Simulation summary

## tetragonal K<sub>2</sub>SnTe<sub>5</sub> (space group I4/mcm, no. 140)
r²SCAN+rVV10 results
cell volume (32 atoms): 1101 Å³